{"compound": "Ni3Si", "space_group": "I4/mmm, #139", "method": "MACE-MPA-0 (machine-learned potential)", "unit cell volume [Å³]": 172.3, "number of atoms in the cell": 16}
{"compound": "Na2FCl", "space_group": "R-3m, #166", "method": "PET-MAD-S 1.6 (machine-learned potential)", "cell volume V (hexagonal axes, 12 atoms) [Å³]": 201.0, "volume per atom [Å³]": 16.75}
{"compound": "NbCo2Cu", "space_group": "I4/mmm, #139", "method": "MACE-MPA-0 (machine-learned potential)", "unit cell volume (Z = 2) [Å³]": 101.1, "volume per atom [Å³]": 12.63}
{"compound": "MgGa2", "space_group": "P6/mmm, #191", "method": "LAK", "unit-cell volume (3 atoms) [Å³]": 55.56, "volume per atom [Å³]": 18.52}
{"compound": "Ca2ScBiO6", "space_group": "Fm-3m, #225", "method": "LDA", "volume of the conventional unit cell [Å³]": 532.4, "number of atoms in the cell": 40}
{"compound": "NaInSe2", "space_group": "R-3m, #166", "method": "GGA-PBEsol", "volume of the conventional unit cell (hexagonal axes) [Å³]": 285.5, "number of formula units Z": 3}
{"compound": "BaLa2ZnSe5", "space_group": "P21/c", "method": "r2SCAN+rVV10", "unit-cell volume [Å³]": 1031, "number of atoms in the cell": 36}
{"compound": "NiCuSn8", "space_group": "C222, #21", "method": "GGA-PBEsol", "cell volume V [Å³]": 454.7, "number of atoms in the cell": 20}
{"compound": "Hf2Co21B6", "space_group": "Fm-3m", "method": "r²SCAN", "unit cell volume [Å³]": 1166, "number of atoms in the cell": 116}
{"compound": "SnCrO3", "space_group": "P21/m, #11", "method": "PBE+U", "unit-cell volume (20 atoms) [Å³]": 232.2}
{"compound": "Bi2GeO5", "space_group": "Cmc21", "method": "r2SCAN+rVV10", "unit-cell volume (Z = 4) [Å³]": 459.8}
{"compound": "CuInSeS", "space_group": "I212121, #24", "method": "r2SCAN+rVV10", "volume of the unit cell [Å³]": 360.2, "number of formula units Z": 4}